Simulation summary

Task: estimate the r²SCAN result for YMg14Sn (#38).
Answer: ωp 4.26 eV, √⟨v_F²⟩ 6.35 ×10⁵ m/s, interconnect figure of merit ρλ 18.6 ×10⁻¹⁶ Ω m², ωp,min 3.64 eV, ωp,max 4.58 eV and product of bulk resistivity and mean free path (ρ0λ) along the optimal axis 15.9 ×10⁻¹⁶ Ω m²

Q: What does r²SCAN give for BaIn11Sn (#12)?
A: The ωp is 5.54 eV, the √⟨v_F²⟩ is 8.29 ×10⁵ m/s, the interconnect figure of merit ρλ is 14.3 ×10⁻¹⁶ Ω m², the ωp,min is 5.40 eV, the ωp,max is 5.73 eV and the product of bulk resistivity and mean free path (ρ0λ) along the optimal axis is 13.0 ×10⁻¹⁶ Ω m².

Task: estimate the r²SCAN result for V2Mo5 (#12).
Answer: ωp 6.95 eV, √⟨v_F²⟩ 7.29 ×10⁵ m/s, interconnect figure of merit ρλ 7.88 ×10⁻¹⁶ Ω m², ωp,min 6.66 eV, ωp,max 7.25 eV and product of bulk resistivity and mean free path (ρ0λ) along the optimal axis 7.45 ×10⁻¹⁶ Ω m²